hexagonal CoIrNb in P63/mmc, no. 194, +3.6% uniaxial strain along [11-20] by LDA (VWN) => calculated band gap 0.00 eV
orthorhombic AuAg3Ti3 in Cmmm, no. 65 by PBEsol+DMFT => calculated band gap 0.00 eV
tetragonal Al4Ni5Zr in P4/mmm, no. 123, (110) surface plane, 8.2 Å film by PBEsol => calculated band gap 0.00 eV
rhombohedral Sc8CSe3S3 in R-3m, no. 166 by HSE06 => calculated band gap 0.00 eV
orthorhombic SnGe in Pmma, no. 51 by rSCAN => calculated band gap 0.00 eV
tetragonal AgCaSF in P4/nmm, no. 129 by HSE06 => calculated band gap 2.32 eV
monoclinic CaAsO2I in P21/m, no. 11 by HSE06 => calculated band gap 3.89 eV
monoclinic SnCrLaSrO6 in Pc, no. 7 by HSE06 => calculated band gap 3.78 eV